When SrPtCuAl5 (Imm2) is calculated with r2SCAN, the formation energy relative to the convex hull is 9 meV per atom, the E<sub>coh</sub> per atom is 4.27 eV atom⁻¹, the DOS(E<sub>F</sub>) is 0.26 per eV per atom, the γ<sub>bare</sub> is 4.88 mJ/(mol K²), the crystal density is 5.43 g/cc and the formation enthalpy with spin-orbit coupling is -0.597 eV atom⁻¹.

When metallic rhodium (Rh) (P6<sub>3</sub>/mmc) is calculated with r2SCAN, the standard entropy at 298.15 K is 32.39 J/(mol K). Experiment gives Rh (fcc, Fm-3m) a standard entropy of 31.51 J/(mol K) (298.15 K).

We ran r2SCAN on ScNbPd2Sn2 (Pmn21) and found that its S<sub>vib</sub> at 50 K is 17.4 J/(mol K), its S<sub>vib</sub> at 100 K is 64.8 J/(mol K), its S<sub>vib</sub> at 200 K is 146.4 J/(mol K), its S<sub>vib</sub> at 298 K is 201.0 J/(mol K), its S<sub>vib</sub> at 600 K is 303.0 J/(mol K) and its S<sub>vib</sub> at 1000 K is 378.6 J/(mol K).

We ran r2SCAN on Ba<sub>2</sub>Ag(PO<sub>4</sub>)<sub>2</sub> (C2/m) and found that its S<sub>vib</sub> at 50 K is 30 J/(mol K), its S<sub>vib</sub> at 100 K is 94 J/(mol K), its S<sub>vib</sub> at 200 K is 200 J/(mol K), its S<sub>vib</sub> at 298 K is 285 J/(mol K), its S<sub>vib</sub> at 600 K is 468 J/(mol K) and its S<sub>vib</sub> at 1000 K is 621 J/(mol K).